Compound & Symmetry & Method & Remark & Result \\
\hline
hexagonal NbZrSi & No. 189 & r2SCAN & - & unit-cell volume (Z = 3) 162.7 Å³ \\
tetragonal CdSiN2 & No. 119 & r2SCAN & - & unit-cell volume 153.5 Å³; number of formula units Z 2; volume per atom 19.19 Å³ \\
rhombohedral SnZn2SiO6 & No. 146 & MACE-MPA-0+D3(BJ) (machine-learned potential) & - & unit-cell volume (hexagonal axes) 311.1 Å³; number of atoms in the cell 30 \\
monoclinic Pb2Cs2IBr5 & No. 8 & r2SCAN & - & unit-cell volume 807.5 Å³; number of formula units Z 2 \\
Cr7Ir & I4/mmm & r2SCAN & doubtful & unit-cell volume 212.2 Å³; number of atoms in the cell 16 \\
PdNiSi & P3m1 & optB88-vdW & doubtful: it relaxed to a cell whose proportions differ from the given one's by over 8% & unit-cell volume (6 atoms) 81.76 Å³ \\
monoclinic Bi2Sb2P3Br3 & No. 8 & PET-OMAD-S (machine-learned potential) & - & unit-cell volume 578.3 Å³; number of formula units Z 2 \\
monoclinic SnMgF6 & No. 12 & SevenNet-0 (machine-learned potential) & - & unit-cell volume (Z = 2) 244.6 Å³ \\